First-principles data

Sr3Ru(CN)4 (P1) was studied in r2SCAN+rVV10, where its crystal density equals 3.72 g/cm³ and its cohesive energy (E_coh) equals 5.80 eV per atom.
NaTl2LuF6 (C2/m) was studied in r2SCAN, where its crystal density equals 7.16 g/cm³, its decomposition energy ΔEd (compound minus competing phases) equals 13 meV atom⁻¹ and its cohesive energy (E_coh) equals 4.60 eV per atom.
Within r2SCAN, UMoC2 (uranium molybdenum carbide) (Pnma) is found to have a crystal density of 11.73 g/cm³, a decomposition energy ΔEd (compound minus competing phases) of -116 meV atom⁻¹, a cohesive energy (E_coh) of 6.96 eV per atom and a DOS at EF of 0.67 per eV per atom.
Within r2SCAN, YNi2Sn intermetallic (P63/mmc) is found to have a crystal density of 7.67 g/cm³, a decomposition energy ΔEd (compound minus competing phases) of 30 meV atom⁻¹, a cohesive energy (E_coh) of 4.68 eV per atom and a DOS at EF of 0.55 per eV per atom.
Within r2SCAN, LiMgP (lithium magnesium phosphide) (P63mc) is found to have a crystal density of 1.91 g/cm³, a decomposition energy ΔEd (compound minus competing phases) of 101 meV atom⁻¹ and a cohesive energy (E_coh) of 3.02 eV per atom.
LaCCl (C2/m) was studied in r2SCAN, where its crystal density equals 4.26 g/cm³, its decomposition energy ΔEd (compound minus competing phases) equals 21 meV atom⁻¹, its cohesive energy (E_coh) equals 5.80 eV per atom and its DOS at EF equals 0.36 per eV per atom.
Within r2SCAN, Cu2Se3S (P21) is found to have a crystal density of 5.94 g/cm³, a decomposition energy ΔEd (compound minus competing phases) of 34 meV atom⁻¹, a cohesive energy (E_coh) of 3.18 eV per atom and a DOS at EF of 0.55 per eV per atom.
B4P4N4Se3 (P3) was studied in r2SCAN, where its crystal density equals 1.87 g/cm³, its decomposition energy ΔEd (compound minus competing phases) equals 28 meV atom⁻¹ and its cohesive energy (E_coh) equals 5.08 eV per atom.
Li2MgGeS4 (Pmn21) was studied in r2SCAN, where its crystal density equals 2.39 g/cm³, its decomposition energy ΔEd (compound minus competing phases) equals -12 meV atom⁻¹ and its cohesive energy (E_coh) equals 3.77 eV per atom.
Zr4HCl4 (R3m) was studied in r2SCAN+rVV10, where its crystal density equals 4.64 g/cm³, its decomposition energy ΔEd (compound minus competing phases) equals 36 meV atom⁻¹, its cohesive energy (E_coh) equals 4.95 eV per atom and its DOS at EF equals 0.33 per eV per atom.
TlTaS3 (thallium tantalum sulfide) (Pnma) was studied in r2SCAN+rVV10, where its crystal density equals 6.96 g/cm³, its decomposition energy ΔEd (compound minus competing phases) equals -36 meV atom⁻¹ and its cohesive energy (E_coh) equals 4.94 eV per atom.
Ni2F5 (Cmmm) was studied in r2SCAN+U, where its crystal density equals 3.94 g/cm³, its decomposition energy ΔEd (compound minus competing phases) equals 70 meV atom⁻¹ and its DOS at EF equals 0.13 per eV per atom.